r2SCAN+U predicts that Ba2CuPtO6 (P-3m1) has a mean interband ε″ (800–2500 nm) of 2.0.

r2SCAN meta-GGA predicts that wurtzite-derived Mg2SbN3 (Cmc2_1) has a phonon cutoff frequency of 805 cm-1, a highest long-wavelength LO phonon frequency ω_LO of 805 cm-1, a DOS-weighted average phonon frequency ω_av of 405 cm-1, an equivalent Debye temperature for the first phonon frequency moment of 777 K, a largest phonon band gap of 41 cm-1 and a vibrational energy at 0 K of 75.3 meV atom⁻¹.

r2SCAN meta-GGA gives Cd2HgZn3S6 (P3m1) (+2% biaxial strain in the (10-10) plane, other dimensions held) (remark: without LO-TO splitting) a highest optical phonon frequency at Γ of 320 cm-1.

r2SCAN meta-GGA predicts that Ca3Ag2Al4 (C2/m) has an Ag-site V_zz of 14.4 ×10²¹ V/m² and a η of the EFG at Ag of 0.04.

r2SCAN meta-GGA predicts that Ta5Nb2W5 (C2/m) has an elastic modulus c46 of -1.9 GPa.

HSE06+D3 gives Ge2Te3 (P-31m) (remark: without scattering by electrons) a phonon thermal conductivity along a at 300 K from the BTE with HSE06 force constants of 2.13 W m⁻¹ K⁻¹, a lattice thermal conductivity along the b axis at 300 K from the Boltzmann transport equation with HSE06 of 2.13 W m⁻¹ K⁻¹, a lattice part of the thermal conductivity parallel to c at 300 K (Boltzmann transport theory, HSE06 hybrid DFT) of 1.54 W m⁻¹ K⁻¹, a κ_L along the highest-κ_L direction (BTE, HSE06, 300 K) of 2.13 W m⁻¹ K⁻¹ and an orientation-averaged phonon thermal conductivity at 300 K excluding phonon-isotope scattering (BTE with the HSE06 hybrid functional) of 1.95 W m⁻¹ K⁻¹.

r2SCAN meta-GGA gives TiNbC (R-3m) a plasma frequency ω_p of 3.46 eV, an rms Fermi velocity ⟨v_F²⟩^(1/2) of 3.50 ×10⁵ m/s, a ρ·λ of 15.2 ×10⁻¹⁶ Ω m², a minimum plasma frequency of 2.86 eV, a largest principal value of ω_p of 3.73 eV and a ρ × λ (best axis) of 13.2 ×10⁻¹⁶ Ω m².

HSE06 hybrid DFT gives a Si-site vacancy complexed with an Al substitutional on Si in 3C-SiC (remark: Al_Si–v_Si can rearrange into a lower defect; v_Si can rearrange into a lower defect) a pair binding energy (Fermi energy at the conduction band edge, isolated defects minus complex) of -0.52 eV.

r2SCAN meta-GGA predicts that Ti6PdSb (Pm-3) has a Fermi-level DOS including spin-orbit effects of 0.75 per eV per atom.

r2SCAN meta-GGA predicts that Zr5SiSb3 (P6_3/mcm) has a temperature coefficient of resistance (TCR) at 300 K of 0.37 % per K, a volume resistivity at 77 K of 8.4 uOhm cm, a resistivity of a 8 nm nanowire along the most favorable of the three axes at 300 K of 62 uOhm cm, a current-weighted electron mean free path at 300 K of 5.6 nm, a Drude lifetime τ_D at T = 300 K of 13 fs and a Wiedemann–Franz estimate of κ_e at T = 300 K of 13 W m⁻¹ K⁻¹.

r2SCAN+rVV10 with HSE06 band edges predicts that P63/m PrBr3(10-10) on P-3m1 CaMg2As2(10-11) (remark: 4f levels left out) has a valence band offset E_v(film) − E_v(substrate) of -3.46 eV and a conduction band offset E_c(film) − E_c(substrate) of -0.994 eV.

r2SCAN meta-GGA gives Fe3Al (Pm-3n) a Fe-site V_zz of -5.11 ×10²¹ V/m², a η of the EFG at Fe of 0.00 and an Al-site V_zz of 0.00 ×10²¹ V/m².

HSE06+SOC gives positive charge carriers (holes) in Mg4Te3S (Pmm2) a maximum S²σ/τ at 300 K of 8.4 ×10¹⁰ W/(m K² s), a maximum S²σ/τ at 600 K of 14 ×10¹⁰ W/(m K² s) and a maximum S²σ/τ at 900 K of 20 ×10¹⁰ W/(m K² s).

r2SCAN meta-GGA gives ScGaO3 (C2/c) (at 300 K) a median phonon mean free path for heat conduction of 97 nm, a median v_g (heat carriers) of 3.7 km s⁻¹ and a median relaxation time τ of the heat carriers of 23 ps.

r2SCAN meta-GGA gives SrNi2Rh3 (P6/mmm) a rigidity modulus of 70.5 GPa, a Young's modulus E of 183 GPa, a Poisson's ratio of 0.30, a D_calc of 8.85 g cm⁻³, a bulk modulus under hydrostatic loading of 149 GPa and a universal anisotropy index A^U of 0.04.

r2SCAN+rVV10 predicts that CsNaIn2I4 (P2/m) has a volume per atom of 43.4 Å³ per atom.

r2SCAN with HSE06 band edges gives a Sn-on-Cu antisite defect in kesterite Cu2BeSnSe4 (site 2c at 0 0.5 0.25, in the growth that favours it most) (remark: further charges may be stable) a formation energy (charge +3, Fermi level at VBM) of 0.88 eV, a formation energy (charge +2, Fermi level at VBM) of 1.05 eV, a formation energy (charge +1, Fermi level at VBM) of 1.42 eV and a formation energy (charge 0, Fermi level at VBM) of 2.61 eV.

DFT (PBEsol) gives CdCo3Al2 (P4/mmm) a minimum optical phonon frequency ω_min at the Γ point (imaginary modes negative) of 125.8 cm-1, an e-ph resistivity at 300 K (I ∥ ab) of 7.710 uOhm cm, a c-axis ρ_e-ph at 300 K of 11.24 uOhm cm, a λ_e-ph of 0.102 and an electronic MFP λ_e (T = 300 K) of 19.36 nm.

r2SCAN+rVV10 shifted to the HSE06 gap gives Pb7Bi4Se13 (C2/m) a refractive index approximately perpendicular to (001) at a wavelength of 589 nm of 4.85, a refractive index at 589 nm in a direction 4° from the a axis of 5.67 and a refractive index n_b at 589 nm of 5.88.

r2SCAN+rVV10 with HSE06 band edges gives LaBi(100)/NaF(100) (remark: this method failed a lab check: a barrier's change between two metals on one substrate) an n-type barrier height of 2.32 eV and a p-type barrier height of 6.51 eV.

r2SCAN meta-GGA predicts that Y4Au3Sn (Pmm2) has an average QTAIM atomic volume of Y of 16.6 Å3, an average QTAIM atomic volume of Au of 32.7 Å3 and an average QTAIM atomic volume of Sn of 34.4 Å3.

r2SCAN+U gives CoSc2TiO6 (R3) (at 300 K) a phononic part of the thermal conductivity for heat flow along the crystallographic a axis of 8.2 W m⁻¹ K⁻¹, a b-axis lattice thermal conductivity of 8.2 W m⁻¹ K⁻¹ and a lattice thermal conductivity along [001] of 8.1 W m⁻¹ K⁻¹.

r2SCAN meta-GGA gives PbEuF7 (P21) an energy separation to the next valence band of the same spin of 0.00 eV and a magnitude of the VBM offset between spin channels of 1.11 eV.

r2SCAN meta-GGA gives SrMg4Al (Pmma) a rigidity modulus of 24.4 GPa, a Young's modulus E of 59.0 GPa, a Poisson's ratio of 0.21, a D_calc of 2.22 g cm⁻³, a bulk modulus under hydrostatic loading of 33.5 GPa and a universal anisotropy index A^U of 0.82.

r2SCAN+rVV10 gives NaBr3 (Pnma) a formation enthalpy of -0.84 eV per atom.

r2SCAN meta-GGA predicts that an Al substitutional on Hf complexed with an Al substitutional on Hf in HfZrO4 (Pc) (an ordered alloy) has a metastable double acceptor level (2-/1-) above E_v of 0.64 eV.

HSE06 hybrid DFT gives Ca5Sn2P6 (Pbam) a calculated direct band gap of 1.28 eV, a calculated band-gap energy (incl. SOC) of 1.19 eV and a calculated direct band gap with SOC of 1.27 eV.

HSE06+BSE predicts that monoclinic InTaO4 has a lowest direct exciton binding energy of 0.539 eV, a lowest bright exciton energy of 5.011 eV and a BSE refractive index at 589 nm of 2.234.

r2SCAN meta-GGA predicts that LuNi4Sn (F-43m) has a reflectance dip wavelength of 400 nm and a R_min at the reflectivity dip of 44 %.

HSE06 hybrid DFT predicts that a Zn substitutional on Al in Co2FeAl (Fm-3m) (1 in 8) (remark: doubtful: it includes the strain energy of another functional's geometry) has a substitution energy of 1.45 eV.

r2SCAN+rVV10 predicts that SrTi2H6 (R-3m) has a largest local moment of 0.74 Bohr magnetons, a saturation magnetic polarisation J_s of 0.02 T and an unsigned degree of spin polarisation at E_F of 27 %.

vdW-DF2 predicts that Ni2Se (Cmcm) has a DOS within ~0.2 eV of E_F of 1.298 states/eV per atom.